Calculated properties

Ti4CN3 (Pmmm); HISS; cell volume V 74.94 Å³; number of atoms in the cell 8
Al2NiY6 (Fm-3m); DFT (r2SCAN); cell volume V (36 atoms) 995.4 Å³; volume per atom 27.65 Å³